First-principles data

formula & space group & functional & result \\
\hline
rhombohedral PuThBr6 & R-3, no. 148 & r2SCAN+U & saturation magnetization 0.23 T \\
Y2Ti2O7(110)/Cs2PtCl6(110) stack & - & r2SCAN+rVV10 & interface separation energy 0.54 J/m²; shortest nearest-neighbour distance across the interface 2.91 Å; interface dipole barrier -0.23 eV \\